Simulation summary

[r²SCAN] CuTi1.5Co0.5S4 [Fd-3m], random alloy: average first-neighbour Ti–S interatomic distance = 2.44 Å, average first-neighbour Co–S interatomic distance = 2.31 Å
[r2SCAN+U] Mg0.625Ni0.375O [Fm-3m], randomly substituted solid solution: average first-neighbour Ni–O interatomic distance = 2.10 Å, average first-neighbour Mg–O interatomic distance = 2.09 Å